Computed values

Crystal & Space group & System & Functional & Result \\
\hline
β-hafnium nitride bromide & - & - & r2SCAN+rVV10 & mean Bader charge (Hf) 2.40 e; mean Bader charge (N) -1.74 e; mean Bader charge (Br) -0.65 e \\
Nb$_{5}$CrRu$_{4}$ & P4/mmm & - & r2SCAN & Curie Weiss temperature 64 K \\
Cs$_{3}$CaV$_{2}$O$_{8}$ & C2/m & - & HSE06 & theoretical band gap 0.0 eV \\
LiNi$_{2}$P$_{2}$ (101) & I4/mmm & no spin & r2SCAN & work function 3.7 eV \\